Simulation summary

Within r2SCAN, ordered Mg0.75Cd0.25O (Cmmm) is found to have a phonon cutoff frequency of 660 cm-1, a highest zone-centre LO frequency of 660 cm-1, an average phonon wavenumber of 338 cm-1, a first-moment Debye temperature of 648 K, a largest gap in the vibrational density of states (VDOS) of 0 cm-1 and a zero-point energy of 62.8 meV/atom.

Within HSE06, the Ti3Ta2C5(0 1 0) surface (Immm) (6.5 Å slab) (remark: doubtful: it includes the strain energy of another functional's geometry) is found to have a surface energy of 1.80 J/m².

Within r2SCAN, Cs3Cd2PaO6 (P-3m1) is found to have a calculated electronic band gap of 1.99 eV.

Within r2SCAN+rVV10, Rb2BaPa2S7 (I4/mmm) is found to have a volume per atom of 30.7 Å³/atom.

CaY2Cu (P4/mmm) was studied in r2SCAN, where its reflectivity at 450 nm equals 46 %, its reflectivity at 550 nm equals 60 %, its reflectivity at 633 nm equals 60 % and its reflectivity at 650 nm equals 60 %.

Within r2SCAN+rVV10 with HSE06 band edges, a sulfur vacancy defect in BaS2 (C2/c) (in the growth regime where the defect forms most readily) is found to have a formation energy with the Fermi level at midgap of 0.94 eV.

AlSc2N3 (Immm) (under 2 GPa) was studied in HSE06, where its calculated electronic band gap equals 1.56 eV.

the Nb2Ta6Ti(01-13) surface (P-3m1) was studied in r2SCAN, where its surface energy equals 2.43 J/m².

Bi2AuAs (R-3m) was studied in r2SCAN+rVV10, where its reflectivity at 450 nm equals 87 %, its reflectivity at 550 nm equals 87 %, its reflectivity at 633 nm equals 88 % and its reflectivity at 650 nm equals 87 %.

Mg8B5N10I (Imma) was studied in r2SCAN, where its modulus of elasticity in shear equals 27.1 GPa, its elastic modulus (E) equals 73.1 GPa, its Poisson's ratio (μ) equals 0.35, its density equals 2.42 g/cm3, its bulk modulus −V(∂P/∂V) equals 77.9 GPa and its universal anisotropy equals 1.7.

Within r2SCAN, SrAu2ZnSi (I-4m2) is found to have an absolute value of eQV_zz/h at the zinc nucleus of 7.82 MHz, a highest nuclear quadrupole resonance frequency of zinc of 2.35 MHz, a principal component of the electric field gradient at the silicon site of -1.35 ×10²¹ V/m² and a quadrupole asymmetry parameter for silicon of 0.00.

Within r2SCAN, Bi2Si2O7 (C2/m) (remark: elastically unstable) is found to have a density of 6.38 g/cm3.